DFT results

Cu6AsSe2 [C2/c, No. 15] by DFT (r2SCAN) -> Cu-3d N(E_F) per eV per Cu atom 0.26, As-4s N(E_F) per eV per As atom 0.021, As-4p N(E_F) per eV per As atom 0.69, Se-4p N(E_F) per eV per Se atom 0.61
Fe [R-3m] by DFT (r2SCAN) -> Fe-3d N(E_F) per eV per Fe atom 0.77
Sc2NiP [Amm2, No. 38] by DFT (r2SCAN) -> Sc-3d N(E_F) per eV per Sc atom 0.63, Ni-3d N(E_F) per eV per Ni atom 0.29, P-3p N(E_F) per eV per P atom 0.062
V3Ir3Pt2 [Immm] by DFT (r2SCAN) -> V-3d N(E_F) per eV per V atom 1.02, Ir-5d N(E_F) per eV per Ir atom 0.42, Pt-5d N(E_F) per eV per Pt atom 0.27